With vdW-DF3-opt1, we obtain for Ca2Mo2NO5 in P4/mmm a cell volume (Z = 1) of 120.0 Å³.

Calculations on trigonal Al2GaPSb2 in P3m1 with DFT (r2SCAN) yield a unit cell volume (Z = 1) of 158.0 Å³.